First-principles data

* Ba1 Ca1 Pb4 (Pnma): r²SCAN volume of the unit cell 814.5 Å³, number of formula units Z 4
* Na1 Pd3 (P6₃/mmc): r²SCAN cell volume (Z = 4) 251.2 Å³
* Mg1 S2 V1 (R3̄m): r2SCAN+rVV10 unit-cell volume (hexagonal axes, 12 atoms) 200.2 Å³
* Zn2SSe (P3m1): GGA-PBEsol cell volume 83.23 Å³, number of formula units Z 1
* Hf7 O16 Ti1 (P1): r²SCAN cell volume V 263.8 Å³, number of formula units Z 1
* LiAuS2 (C2/c): GGA-PBE unit cell volume (16 atoms) 325.4 Å³
* Cu2Mg(BO3)2 (Pnnm): r²SCAN unit cell volume 205.3 Å³, number of formula units Z 2
* Ge1 Ni6 Ti1 (Fm3̄m): r²SCAN unit cell volume 358.1 Å³, number of formula units Z 4, volume per atom 11.19 Å³
* Hf1 Mo1 S3 Te1 (P3m1): vdW-DF2 unit cell volume (6 atoms) 148.8 Å³, volume per atom 24.80 Å³
* Co2 Ti1 (Cmmm): SevenNet-0 (machine-learned potential) cell volume 143.4 Å³, number of formula units Z 4, volume per atom 11.95 Å³
* Ru1 Zn1 (P6̄m2): r²SCAN conventional cell volume (2 atoms) 27.54 Å³
* Bi1 Sb1 Se4 (P1̄): r2SCAN+D3(BJ) volume of the conventional unit cell 345.6 Å³, number of formula units Z 2
* Cs2TlBiBr6 (Fm-3m): r2SCAN+rVV10 cell volume V 1647 Å³, number of atoms in the cell 40
* NbMo (Cmmm): GGA-PBEsol unit-cell volume 65.54 Å³, number of formula units Z 2, volume per atom 16.39 Å³
* Ag1 Al1 S4 Zn2 (I4̄2m): PET-OMat-S (machine-learned potential) cell volume 334.5 Å³, number of atoms in the cell 16
* As4 Se7 Sn1 (P3̄m1): SCAN+rVV10 unit cell volume 282.0 Å³, number of atoms in the cell 12
* Sc2NO (R-3m): LDA volume of the unit cell (hexagonal axes) 128.3 Å³, number of atoms in the cell 12
* Yb6NbO12 (R-3): GGA-PBEsol (remark: doubtful: two programs disagree under PBEsol) conventional cell volume (hexagonal axes, Z = 3) 724.3 Å³, volume per atom 12.71 Å³
* Ag2 Li1 Sb1 Se4 (I4̄2m): WC unit-cell volume (Z = 2) 428.1 Å³
* Bi1 Gd1 Sr1 (P4/nmm): r2SCAN+rVV10 conventional cell volume (Z = 2) 206.4 Å³, volume per atom 34.40 Å³
* Al1 Co3 Nb2 (Cmmm): GGA-PBEsol cell volume V (12 atoms) 155.5 Å³, volume per atom 12.96 Å³
* Nb1 Si12 Ta2 Ti2 V1 (C2): PET-MAD-S 1.6 (machine-learned potential) volume of the conventional unit cell 498.9 Å³, number of formula units Z 2, volume per atom 13.86 Å³
* In2Ga5Sb7 (R3m): GGA-PBEsol conventional cell volume (hexagonal axes) 1272 Å³, number of atoms in the cell 42, volume per atom 30.28 Å³
* K1 Sb1 Se2 (P1̄): HSE06+D3 volume of the unit cell (Z = 4) 454.9 Å³